Simulation summary

## LiB13C2 [Imma]
r²SCAN results
energy separation between the two highest valence bands: 0.22 eV

## RhCs3O3 [Cmcm]
r²SCAN+rVV10 results
energy separation between the two highest valence bands: 0.00 eV

## β-BBO (BBO)
r²SCAN results
energy separation between the two highest valence bands: 0.00 eV

## LiBaInF6 [P-31c]
r²SCAN results
energy separation between the two highest valence bands: 0.00 eV